Calculated properties

We ran r2SCAN on the (210) surface of B2 MnZn (Pm-3m) and found that its surface formation energy is 1.61 J m⁻².
We ran PBEsol on the (001) surface plane of tetragonal WMo₂O₆ (P4₂/mnm, #136) (slab thickness = 8.1 Å) and found that its surface formation energy is 1.43 J m⁻².
We ran r2SCAN on the (11-3) surface of Y2CS (C2/m) and found that its surface formation energy is 0.77 J m⁻².
When the (30-4) surface plane of monoclinic In₄GaN₅ (P2₁, #4) is calculated with r2SCAN, the surface formation energy is 1.57 J m⁻².
When the (211) surface plane of zinc-blende mercury selenide (F-43m, #216) is calculated with r²SCAN+rVV10, the surface formation energy is 0.31 J m⁻².
When the (111) surface plane of cubic sodium hexafluoroantimonate (NaSbF₆) (Fm-3m, #225) (outermost layer a half layer of Na, subsurface 3 F) is calculated with r2SCAN, the surface formation energy is 0.26 J m⁻².
When the (11-22) surface plane of hexagonal KTaSe₃ (P6₃/mmc, #194) is calculated with r²SCAN+rVV10, the surface formation energy is 0.25 J m⁻².
We ran r²SCAN+rVV10 on the (102) surface of chalcopyrite CdSiAs2 (I-42d) and found that its surface formation energy is 0.79 J m⁻².
When the (10-1) surface plane of monoclinic Ag₃Pb₂Cl₇ (Cm, #8) is calculated with r²SCAN+rVV10, the surface formation energy is 0.35 J m⁻².
When the (100) surface of Cd2Zn3Se5 (I-4m2) (6.1 Å film) is calculated with r2SCAN, the surface formation energy is 0.42 J m⁻².
When the (012) surface plane of monoclinic neodymium tantalate (NdTaO₄) (P2₁/c, #14) is calculated with r2SCAN, the surface formation energy is 1.02 J m⁻².
We ran r2SCAN on the (111) surface of IrPtB (Fdd2) and found that its surface formation energy is 1.90 J m⁻².
When the (100) surface plane of monoclinic cobalt metaphosphate (CoP₂O₆) (C2/c, #15) is calculated with r²SCAN+U+rVV10, the surface formation energy is 0.96 J m⁻².
When the (0001) surface plane of hexagonal Mg₂CuAl (P6₃/mmc, #194) (slab thickness = 12.6 Å) is calculated with HSEsol (remark: doubtful: it includes the strain energy of another functional's geometry), the surface formation energy is 0.85 J m⁻².
When the (11-20) surface plane of trigonal Ni₃Au₂CuSn₆ (P-31m, #162) (slab thickness = 7.0 Å) is calculated with r2SCAN, the surface formation energy is 0.97 J m⁻².
We ran r²SCAN+rVV10 on the (10-10) surface plane of hexagonal cesium auride oxide (Cs₃AuO) (P6₃/mmc, #194) and found that its surface formation energy is 0.19 J m⁻².
When the (11-20) surface plane of trigonal Mg₂NiO₃ (P-3m1, #164) (slab thickness = 6.0 Å) is calculated with r²SCAN+rVV10, the surface formation energy is 2.53 J m⁻².
We ran r2SCAN on the (111) surface plane of cubic WIr₇ (Fm-3m, #225) and found that its surface formation energy is 2.59 J m⁻².
We ran r2SCAN on the (10-2) surface of K2Na2IrO4 (P21/c) (ending in K over Na) and found that its surface formation energy is 0.45 J m⁻².
When the (0001) surface plane of hexagonal RbScO₂ (P6₃/mmc, #194) is calculated with r2SCAN, the surface formation energy is 0.64 J m⁻².
When the (11-20) surface plane of trigonal Pt₂ZnGe₂ (P-3m1, #164) (slab thickness = 8.6 Å) is calculated with HSE06 (remark: doubtful: it includes the strain energy of another functional's geometry), the surface formation energy is 0.75 J m⁻².
When the (001) surface of La5V3O7Se6 (Pmmn) (ending in Se over 2 La) is calculated with r2SCAN, the surface formation energy is 0.61 J m⁻².
When the (100) surface plane of cubic Th₄CN₃ (Pm-3m, #221) is calculated with r2SCAN, the surface formation energy is 1.17 J m⁻².
We ran PBEsol on the (010) surface of Sc6IrCo5 (Cmmm) (6.6 Å film) and found that its surface formation energy is 1.98 J m⁻².